Computed values

When AlGa2Y3 in Pnma is calculated with r2SCAN meta-GGA, the aluminum electric field gradient (Vzz) is 0.78 ×10²¹ V/m², the (Vxx − Vyy)/Vzz at the Al site is 0.27, the absolute value of the nuclear quadrupole coupling constant of aluminum is 2.75 MHz and the highest Al NQR frequency is 0.814 MHz.
When AgSnTeO6 in C2/c is calculated with HSE06 hybrid DFT, the magnitude of the largest Ag magnetic moment within atomic spheres is 0.55 μ_B.
When ZnPtHfMg in P42/mmc is calculated with DFT (PBEsol), the compression modulus is 133 GPa.
When CuNa5O2Te in P4/mmm is calculated with r2SCAN meta-GGA, the volume per atom is 20.4 Å3/atom.
We ran r2SCAN meta-GGA on Mo3Tm2Si4 in P21/c and found that its volume per atom is 16.4 Å3/atom.
When the point defect H_i in wolframite-type VInO4 (under the most favorable growth conditions for the defect) is calculated with r²SCAN with HSE06 band edges, the formation energy (EF = Eg/2) is -0.59 eV.
When the (0001) surface of V4Mo in R-3m (4.3 Å film) is calculated with HSE06 hybrid DFT (remark: doubtful: it includes the strain energy of another functional's geometry), the surface energy is 2.88 J m-2.
We ran r2SCAN meta-GGA on IrFe2 in Cmcm and found that its shear modulus G is 104 GPa and its Young's modulus E is 269 GPa.
We ran r2SCAN meta-GGA on FeNa3S3 in P21/c and found that its one-dimensional r.m.s. amplitude of vibration of sodium atoms at 298 K is 0.157 Å, its one-dimensional r.m.s. amplitude of vibration of iron atoms at 298 K is 0.113 Å and its one-dimensional r.m.s. amplitude of vibration of sulfur atoms at 298 K is 0.134 Å.
When Tm2Ba3O5Cl2 in I4/mmm is calculated with r2SCAN meta-GGA, the electron DOS effective mass is 0.58 m0, the effective density of states in the conduction band at 300 K is 1.1e+19 per cm³ and the gap to the next-higher conduction band is 0.38 eV.
When KPO3 in P21/c is calculated with HSE06 hybrid DFT, the computed bandgap energy is 7.04 eV.
We ran r2SCAN meta-GGA on Zn4MgLa in P6/mmm (remark: metallic, and in good metals electrons carry most of the heat) and found that its bulk-to-shear modulus ratio is 1.60, its longitudinal elastic wave velocity (vl) is 4.57 km s⁻¹, its shear sound velocity is 2.67 km s⁻¹, its vm is 2.96 km s⁻¹, its Debye temp. is 326 K and its κph,min is 0.75 W/(m·K).
When GaInZnTe4 in I-4 is calculated with r²SCAN+rVV10, the C11 is 53.0 GPa, the C12 is 31.1 GPa, the C13 is 24.6 GPa, the C33 is 50.0 GPa, the C44 is 24.9 GPa and the C66 is 32.1 GPa.
We ran HSE06 fit to orders, Monte Carlo on VFeO4 in Cc (transition: Néel) and found that its T_N (HSE06, fit to magnetic configurations) is 197 K. Measurements on VFeO4 (P-1) find a Néel temperature of 22 K (Mössbauer).
We ran DD-RSH-CAM on the point defect Mg_Dy in Dy2OS2 in Pnma (4c (0.16, 0.25, 0.76)) (remark: further charges may be stable; 4f levels left out) and found that its charge-state transition level (0/−) referenced to the VBM is 0.60 eV and its charge-state transition level (0/−) under the CBM is 3.00 eV.
When CuAu-I ordered InGaAs2 in P-4m2 (at 300 K) is calculated with r²SCAN+rVV10, the a-axis lattice thermal conductivity is 22 W/(m·K), the lattice thermal conductivity κl in the b direction is 22 W/(m·K) and the κL along c is 19 W/(m·K). When In0.5Ga0.5As (alloy, F-43m) is measured, the thermal conductivity is 0.05 W/(cm K) (polycrystal, lattice part, minimum of the alloy series).
We ran r2SCAN meta-GGA on PdIrSi2 in Pmc21 and found that its intrinsic resistivity at 300 K is 37.3 uOhm cm.
When amorphous SiO2-CaO (molar ratio 75:25) is calculated with r²SCAN+rVV10 (remark: a learned potential made the glass), the harmonic cV at 100 K is 0.278 kJ/(kg K), the harmonic cV at 150 K is 0.429 kJ/(kg K), the harmonic cV at 200 K is 0.551 kJ/(kg K), the harmonic cV at 250 K is 0.651 kJ/(kg K), the harmonic cV at 300 K is 0.733 kJ/(kg K) and the harmonic cV at 400 K is 0.855 kJ/(kg K).
We ran r²SCAN with HSE06 band edges on F on O's site in GeAs2O4 in P21/c (site 4e at 0.17 0.7 0.52) (remark: further charges may be stable) and found that its charge-state transition level (+/0) referenced to the VBM is 1.82 eV, its charge-state transition level (+/0) under the CBM is 2.16 eV, its charge-state transition level (0/−) referenced to the VBM is 2.44 eV and its charge-state transition level (0/−) under the CBM is 1.54 eV.
When TiCeCsS4 in P21/m is calculated with r²SCAN+rVV10, the Ti–S nearest-neighbor distance is 2.23 Å, the Ce–S nearest-neighbor distance is 2.88 Å and the Cs–S nearest-neighbor distance is 3.45 Å.
When CdZn2Te3 in Cc (+1.5% biaxial strain in the (001) plane) is calculated with DFT-LDA, the strain-induced change in total energy is 3.833 meV atom⁻¹ and the avg. in-plane stress (+ = tension) is 1.369 GPa.
We ran r2SCAN meta-GGA on Ta5KO13 in Pbcm and found that its potassium electric field gradient (Vzz) is -3.10 ×10²¹ V/m², its (Vxx − Vyy)/Vzz at the K site is 0.62, its absolute value of the nuclear quadrupole coupling constant of potassium is 4.53 MHz and its highest K NQR frequency is 2.40 MHz.
We ran HSE06 hybrid DFT on a (100) slab of NiSr2O3Cl (around 8 angstroms thick, outermost nickel swapped out for cobalt) (remark: doubtful) and found that its computed bandgap energy is 1.06 eV.
When Ni3Ca2 in Cmce is calculated with r2SCAN meta-GGA, the Ni–Ni nearest-neighbor distance is 2.38 Å and the Ca–Ni nearest-neighbor distance is 2.90 Å.
We ran r2SCAN meta-GGA on the (10-10) surface plane of AuPd2Sr6 in P-31m (terminated by a half layer of Sr2Au, with Sr2Pd beneath) and found that its work function Φ is 2.58 eV.
When Ca2FeTa2O8 in C2/c is calculated with r²SCAN+U, the electron DOS effective mass is 4.5 m0, the effective density of states in the conduction band at 300 K is 2.4e+20 per cm³, the splitting between the lowest CB and the next like-spin CB is 0.00 eV, the spin splitting between the conduction band edges is 0.22 eV, the valence-band hole effective mass is 37 m0 and the mdh* is 11 m0.
When Hf4GeAs in P4/mcc is calculated with r2SCAN meta-GGA, the maximum ρλ over the transport axes is 45.6 ×10⁻¹⁶ Ω m².
We ran r2SCAN meta-GGA on CaAuAl in P21/m and found that its D(EF) is 0.48 per eV per atom.
We ran DFT (PBEsol) on AlCoMn6 in P4/mmm (remark: doubtful) and found that its formation energy from the elements is -0.05 eV/atom.
We ran HSE06 + SOC on conduction electrons in C5H8LiNO4 in P1 (remark: The electrons are so heavy that they may hop rather than move in bands, which the calculation assumes) and found that its S at carrier concentration 1e+18 cm⁻³ and T = 600 K is -750 μV K⁻¹, its S at carrier concentration 1e+19 cm⁻³ and T = 600 K is -552 μV K⁻¹, its S at carrier concentration 1e+20 cm⁻³ and T = 600 K is -353 μV K⁻¹ and its S at carrier concentration 1e+21 cm⁻³ and T = 600 K is -156 μV K⁻¹.
We ran r²SCAN+rVV10 on C13H14Cl2CoN2 in Imm2 and found that its C44 is 12.5 GPa, its C55 is 7.6 GPa and its C66 is 6.9 GPa.
When Ga2Ag2GeO6 in C2/m is calculated with r2SCAN meta-GGA, the ⟨ħω_LO⟩ is 67 meV.